First-principles data

crystal & symmetry & method & result \\
\hline
KHg2CoO4 & I222, no. 23 & r²SCAN+U shifted to the HSE06 gap & RI at 589 nm (along a) 2.60; refractive index at 589 nm for light polarized along b 2.26; index of refraction along c at a wavelength of 589 nm 2.15 \\
C3H3O3F4 & C2/c & r²SCAN+rVV10 shifted to the HSE06 gap & 589 nm index of refraction with vibration direction approximately normal to (100) 1.47; n(589 nm) at 8° from c 1.48; refractive index at 589 nm for light polarized along b 1.49 \\